Simulation summary

[r2SCAN+rVV10] Al5 Bi1 P4 (Cc, no. 9): total magnetic moment = 0.00 μB/formula unit
[DFT (r2SCAN)] LaYGe3 (C2221): total magnetic moment = 0.00 μB per formula unit
[r2SCAN+U] Br8 Cs2 Mn3 (P-3m1, no. 164) (remark: the magnetic order is undecided): magnetic moment per formula unit = 5.00 μB
[optB88-vdW] La4 Mo1 S2 Se1 Te8 (Cm, no. 8) (remark: another spin order may be lower): magnetic moment = 1.09 μB per formula unit
[DFT (r2SCAN)] B6 Sc2 Y1 (P6/mmm, no. 191): net magnetic moment = 0.00 μB/formula unit
[r2SCANh] CuMg23Cd7GaO32 (P1): M_tot = 0.00 μB per formula unit
[DFT (r2SCAN)] Cd1 Mg1 O6 Se2 (P2_1/c, no. 14): net moment = 0.00 μB/formula unit
[r2SCAN+rVV10] Mo1 Nb2 Sb3 Te4 (I-42m, no. 121): total magnetic moment = 0.00 μB/formula unit
[DFT (LDA)] Fe3GaAl2 (P4/mmm) (remark: other calculations of this phase find no net moment): net magnetic moment = 2.16 μB/formula unit
[HSEsol] Y2TiAlO6 (P4/mmm) (remark: another spin order may be lower): net magnetic moment = 0.89 μB/formula unit
[DFT (r2SCAN)] Ga2 In1 Sc6 (Immm, no. 71): total magnetic moment per formula unit = 0.00 μB
[DFT (r2SCAN)] Hf2 O3 (P-4m2, no. 115): total spin moment = 0.00 μB/formula unit
[r2SCAN+rVV10] In1 Ru1 Sc2 (P4/mmm, no. 123): net moment = 0.00 μB/formula unit
[DFT (r2SCAN)] O2 Pu1 Te1 Y1 (I4mm, no. 107): magnetic moment = 5.0 μB per formula unit
[PBE+U] Cs4 Cu1 F8 Ni1 (P4/mmm, no. 123) (remark: another spin order may be lower): net moment = 3.00 μB/formula unit
[r2SCAN+rVV10] 2H-LiNbS2: magnetic moment per formula unit = 0.00 μB
[r2SCAN+rVV10] La5 Sb1 Te4 (R-3m, no. 166): net moment = 0.00 μB/formula unit
[DFT-PBEsol] Au1 Sb31 Sc32 (Im-3m, no. 229): total spin moment = 0.00 μB/formula unit
[r2SCAN+U] Ba4 Mn3 O10 (Cmce, no. 64): M_tot = 0.00 μB per formula unit
[r2SCAN+rVV10] Ba6 Nb4 O18 Sn1 (R-3m, no. 166): total spin moment = 0.00 μB/formula unit
[DFT (r2SCAN)] Be1 Mg1 O3 Zn1 (Pbca, no. 61): total magnetization per formula unit = 0.00 μB
[LDA (VWN)] Eu1 Mg4 Sb4 Sr1 (P2/m, no. 10) (remark: another spin order may be lower): total magnetic moment per formula unit = 7.00 μB
[DFT (r2SCAN)] Al2 Be1 Mg1 N6 Si2 (Pc, no. 7): total magnetization per formula unit = 0.00 μB
[DFT (r2SCAN)] Be1 Cu1 Se3 Zn1 (Cc, no. 9): net magnetic moment = 0.00 μB per formula unit